Simulation summary

r2SCAN run on Na2FeGeS4 [I-4] finished: E_hull = 17 meV atom⁻¹, atomization energy per atom = 3.69 eV/atom, density = 2.73 g cm⁻³
r²SCAN+U run on Tl3Mn2CrF9 [C2/m] finished: E_hull = 20 meV atom⁻¹, density = 6.85 g cm⁻³, formation enthalpy with spin-orbit coupling = -2.482 eV/atom
r²SCAN+U run on Ba2HoCu3O6 [P4/mmm] (remark: 4f levels left out) finished: E_hull = 0.0 meV atom⁻¹, density = 6.87 g cm⁻³, total magnetization excluding 4f moments = 0.00 μB per formula unit
r²SCAN+rVV10 run on PtTi3S8 [R-3m] finished: E_hull = 63 meV atom⁻¹, atomization energy per atom = 4.97 eV/atom, density = 4.16 g cm⁻³, formation enthalpy with spin-orbit coupling = -1.186 eV/atom
r2SCAN run on Dy2O2(CN2) [P-3m1] (remark: 4f levels left out) finished: E_hull = 0.0 meV atom⁻¹, density = 6.80 g cm⁻³
r²SCAN+rVV10 run on SrCuTaS4 [P21/m] finished: E_hull = 105 meV atom⁻¹, atomization energy per atom = 5.08 eV/atom, density = 4.48 g cm⁻³, formation enthalpy with spin-orbit coupling = -1.259 eV/atom
r²SCAN+rVV10 run on KSmSeS [R3m] (remark: 4f levels left out) finished: E_hull = 5 meV atom⁻¹, density = 4.44 g cm⁻³
r2SCAN run on Ba3Ti4Ta4O21 [C2/c] finished: E_hull = 0.0 meV atom⁻¹, atomization energy per atom = 6.97 eV/atom, density = 6.60 g cm⁻³, formation enthalpy with spin-orbit coupling = -3.330 eV/atom
r²SCAN+U run on Fe2ScSnO6 [P1] finished: E_hull = 30 meV atom⁻¹, density = 5.47 g cm⁻³, formation enthalpy with spin-orbit coupling = -2.266 eV/atom
r²SCAN+rVV10 run on K2NaLuP2 [Ibam] finished: E_hull = 1 meV atom⁻¹, atomization energy per atom = 3.32 eV/atom, density = 3.30 g cm⁻³
r²SCAN+rVV10 run on Sr5Mo2P7 [P-1] finished: E_hull = 99 meV atom⁻¹, atomization energy per atom = 4.33 eV/atom, density = 3.77 g cm⁻³
r²SCAN+rVV10 run on RbAcSiTe4 [P21/m] finished: E_hull = 0.0 meV atom⁻¹, atomization energy per atom = 3.87 eV/atom, density = 5.35 g cm⁻³, formation enthalpy with spin-orbit coupling = -1.078 eV/atom
r2SCAN run on Zn2MnPd2O8 [C2/m] finished: E_hull = 39 meV atom⁻¹, atomization energy per atom = 4.03 eV/atom, density = 6.18 g cm⁻³
r²SCAN+U run on Sr3HfV2O9 [C2] finished: E_hull = 19 meV atom⁻¹, density = 6.19 g cm⁻³, formation enthalpy with spin-orbit coupling = -3.195 eV/atom
r2SCAN run on CeAgO(AsO4) [C2/c] finished: E_hull = 35 meV atom⁻¹, atomization energy per atom = 4.98 eV/atom, density = 5.25 g cm⁻³
r2SCAN run on Rb5PuO6 [C2/m] finished: E_hull = 0.0 meV atom⁻¹, atomization energy per atom = 4.05 eV/atom, density = 5.23 g cm⁻³, formation enthalpy with spin-orbit coupling = -2.105 eV/atom
r2SCAN run on K2Mg3F8 [C2/m] finished: E_hull = 73 meV atom⁻¹, atomization energy per atom = 4.63 eV/atom, density = 2.64 g cm⁻³
r²SCAN+U run on Na2MnFeO4 [P2/m] finished: E_hull = 25 meV atom⁻¹, density = 4.33 g cm⁻³
r²SCAN+rVV10 run on C10H14BrN3O2 [Cc] finished: E_hull = 155 meV atom⁻¹, atomization energy per atom = 4.66 eV/atom, density = 1.67 g cm⁻³
r2SCAN run on La3Hf2O4N3 [Imm2] finished: E_hull = 80 meV atom⁻¹, atomization energy per atom = 7.00 eV/atom, density = 8.04 g cm⁻³, formation enthalpy with spin-orbit coupling = -2.811 eV/atom
r2SCAN run on RbLiBeH4 [P21/m] finished: E_hull = 14 meV atom⁻¹, atomization energy per atom = 2.56 eV/atom, density = 2.02 g cm⁻³
r²SCAN+rVV10 run on Eu4OI6 [P63mc] finished: E_hull = 0.0 meV atom⁻¹, atomization energy per atom = 4.04 eV/atom, density = 6.25 g cm⁻³, formation enthalpy with spin-orbit coupling = -2.097 eV/atom
r²SCAN+rVV10 run on Tl2SrHgBr6 [R3] finished: E_hull = 80 meV atom⁻¹, atomization energy per atom = 2.84 eV/atom, density = 5.61 g cm⁻³, formation enthalpy with spin-orbit coupling = -1.170 eV/atom
r2SCAN run on Ca2Al2Sn2O9 [Pbcn] finished: E_hull = 0.0 meV atom⁻¹, atomization energy per atom = 5.68 eV/atom, density = 4.64 g cm⁻³, formation enthalpy with spin-orbit coupling = -2.785 eV/atom